First-principles data

Task: estimate the r2SCAN+SOC result for BaCaTiO4 (P21/m).
Answer: electronic band gap at the r2SCAN+SOC level 4.75 eV

Q: What does r2SCAN+SOC give for Na5TlS4 (P21/m)?
A: The electronic band gap at the r2SCAN+SOC level is 1.82 eV.

Q: What does r2SCAN+SOC give for Cs2SiF6 (Fm-3m)?
A: The electronic band gap at the r2SCAN+SOC level is 8.08 eV.

Task: estimate the r2SCAN+SOC result for V₄Rh₅As₅ (I4̄, tetragonal).
Answer: electronic band gap at the r2SCAN+SOC level 0.63 eV

Q: What does r2SCAN+SOC give for Pb₂GeS₄ (P2₁/c, monoclinic)?
A: The electronic band gap at the r2SCAN+SOC level is 1.93 eV.
In the lab, Pb2GeS4 (P21/c) shows a band gap of 2.29 eV (α, monoclinic).

Task: estimate the r2SCAN+SOC result for TlGeS₂ (Pnma, orthorhombic).
Answer: electronic band gap at the r2SCAN+SOC level 1.67 eV

Q: What does r2SCAN+SOC give for Cs₂LiPaSe₄ (P2/m, monoclinic)?
A: The electronic band gap at the r2SCAN+SOC level is 1.20 eV.

Task: estimate the r2SCAN+SOC result for AgHg₂GaF₈ (C2/m, monoclinic).
Answer: electronic band gap at the r2SCAN+SOC level 0.37 eV

Task: estimate the r2SCAN+SOC result for SrIn₂P₂ (R3̄m, rhombohedral).
Answer: electronic band gap at the r2SCAN+SOC level 0.72 eV

Task: estimate the r2SCAN+SOC result for Cs3BaCa2Cl9 (P-3m1).
Answer: electronic band gap at the r2SCAN+SOC level 5.84 eV

Task: estimate the r2SCAN+SOC result for CaYCuS3 (Pnma).
Answer: electronic band gap at the r2SCAN+SOC level 1.22 eV

Q: What does r2SCAN+SOC give for C₁₄H₁₂ClNO₂S (P1̄, triclinic)?
A: The electronic band gap at the r2SCAN+SOC level is 3.19 eV.

Q: What does r2SCAN+SOC give for CsRb₂Cl₃ (P3̄m1, trigonal)?
A: The electronic band gap at the r2SCAN+SOC level is 5.57 eV.

Q: What does r2SCAN+SOC give for niobium oxytribromide (NbOBr₃) (P4̄2₁m, tetragonal)?
A: The electronic band gap at the r2SCAN+SOC level is 2.19 eV.

Task: estimate the r2SCAN+SOC result for ScAuPb (F4̄3m, cubic).
Answer: electronic band gap at the r2SCAN+SOC level 0.00 eV

Task: estimate the r2SCAN+SOC result for Ba₄SbSe₂Br (I4/mmm, tetragonal).
Answer: electronic band gap at the r2SCAN+SOC level 0.67 eV